Calculated properties

PET-MAD-S 1.6 (machine-learned potential) gives tetragonal TeMoO6 (No. 87) a conventional cell volume (Z = 2) of 208.5 Å³.

PET-OMat-S (machine-learned potential) gives Ti4GeC2P (P-6m2) a conventional cell volume (Z = 1) of 104.3 Å³ and a volume per atom of 13.04 Å³.

BEEF-vdW gives SrAu2Al3 (P6/mmm) a conventional cell volume of 123.4 Å³ and a number of formula units Z of 1.

r²SCAN+rVV10 gives trigonal WMo2O8 (No. 164) a conventional cell volume of 165.7 Å³ and a number of formula units Z of 1.

r²SCAN+rVV10 gives monoclinic Y2BiO3Br3 (No. 11) a conventional cell volume (18 atoms) of 367.7 Å³.

DFT (PBEsol) gives monoclinic Ni2Cu3Ag3Al2 (No. 6) a conventional cell volume (Z = 1) of 135.1 Å³.

r2SCAN meta-GGA predicts that cubic La7In (No. 225) has a conventional cell volume of 1092 Å³ and a number of atoms in the cell of 32.

r2SCAN meta-GGA predicts that monoclinic Na6MgScAl3SnO12 (No. 5) has a conventional cell volume (Z = 2) of 499.7 Å³ and a volume per atom of 10.41 Å³.